{"formula": "monoclinic SnLa6Sb2Te3", "sg": "C2/m", "xc": "r²SCAN+rVV10", "resistivity times mean free path along worst axis [×10⁻¹⁶ Ω m²]": 31.0}
{"formula": "MgRuGe", "sg": "Pnma", "xc": "r2SCAN", "resistivity times mean free path along worst axis [×10⁻¹⁶ Ω m²]": 26.8}
{"formula": "LaNi2GeAs", "sg": "P4/nmm", "xc": "r2SCAN", "resistivity times mean free path along worst axis [×10⁻¹⁶ Ω m²]": 21.8}
{"formula": "BaPuO2", "sg": "R-3m", "xc": "r²SCAN+U", "resistivity times mean free path along worst axis [×10⁻¹⁶ Ω m²]": 39.1}
{"formula": "Ca2Cu15Ga2", "sg": "R-3m", "xc": "r2SCAN", "resistivity times mean free path along worst axis [×10⁻¹⁶ Ω m²]": 12.6}
{"formula": "monoclinic Mo9Ta2", "sg": "C2/m", "xc": "r2SCAN", "resistivity times mean free path along worst axis [×10⁻¹⁶ Ω m²]": 10.1}
{"formula": "Sc2Pd2Ag", "sg": "P4/mbm", "xc": "r2SCAN", "resistivity times mean free path along worst axis [×10⁻¹⁶ Ω m²]": 14.1}
{"formula": "monoclinic V2TiTe6", "sg": "C2/m", "xc": "r²SCAN+rVV10", "resistivity times mean free path along worst axis [×10⁻¹⁶ Ω m²]": 63.2, "spin polarisation of current [%]": -56}
{"formula": "monoclinic SnIn2Sr2", "sg": "C2/m", "xc": "r2SCAN", "resistivity times mean free path along worst axis [×10⁻¹⁶ Ω m²]": 183}
{"formula": "orthorhombic MnScP", "sg": "Pnma", "xc": "r2SCAN", "resistivity times mean free path along worst axis [×10⁻¹⁶ Ω m²]": 68.9, "spin polarisation of current [%]": -45}
{"formula": "BaCu", "sg": "P63/mmc", "xc": "r²SCAN+rVV10", "resistivity times mean free path along worst axis [×10⁻¹⁶ Ω m²]": 37.1}
{"formula": "trigonal Zn2Au4Ca2Ba3", "sg": "P-3m1", "xc": "r2SCAN", "resistivity times mean free path along worst axis [×10⁻¹⁶ Ω m²]": 33.1}
{"formula": "orthorhombic InNi2Zr2", "sg": "Cmmm", "xc": "r2SCAN", "resistivity times mean free path along worst axis [×10⁻¹⁶ Ω m²]": 23.0}
{"formula": "orthorhombic CuZr3O", "sg": "Cmcm", "xc": "r2SCAN", "resistivity times mean free path along worst axis [×10⁻¹⁶ Ω m²]": 29.6}
{"formula": "monoclinic Zr2Sc4N3S3", "sg": "C2/c", "xc": "r2SCAN", "resistivity times mean free path along worst axis [×10⁻¹⁶ Ω m²]": 123}
{"formula": "monoclinic Cu3BaSi2", "sg": "C2/m", "xc": "r2SCAN", "resistivity times mean free path along worst axis [×10⁻¹⁶ Ω m²]": 31.0}
{"formula": "tetragonal Pd7GeAs2", "sg": "I4/mmm", "xc": "r2SCAN", "resistivity times mean free path along worst axis [×10⁻¹⁶ Ω m²]": 21.4}
{"formula": "monoclinic NiCa2Ge2", "sg": "C2/m", "xc": "r2SCAN", "resistivity times mean free path along worst axis [×10⁻¹⁶ Ω m²]": 41.2}
{"formula": "UN", "sg": "R-3m", "xc": "r2SCAN", "resistivity times mean free path along worst axis [×10⁻¹⁶ Ω m²]": 16.4}
{"formula": "Nb2RuPd", "sg": "P4/mmm", "xc": "r2SCAN", "resistivity times mean free path along worst axis [×10⁻¹⁶ Ω m²]": 6.57}
{"formula": "orthorhombic Ru3Mo", "sg": "Pmmn", "xc": "r2SCAN", "resistivity times mean free path along worst axis [×10⁻¹⁶ Ω m²]": 9.47}
{"formula": "tetragonal OsCeSi", "sg": "P4/nmm", "xc": "r2SCAN", "resistivity times mean free path along worst axis [×10⁻¹⁶ Ω m²]": 28.2}
{"formula": "Mn3Ni2RhP3", "sg": "Amm2", "xc": "r2SCAN", "resistivity times mean free path along worst axis [×10⁻¹⁶ Ω m²]": 46.6}
{"formula": "monoclinic Zr2HfMgN4", "sg": "P2/m", "xc": "r2SCAN", "resistivity times mean free path along worst axis [×10⁻¹⁶ Ω m²]": 15.3}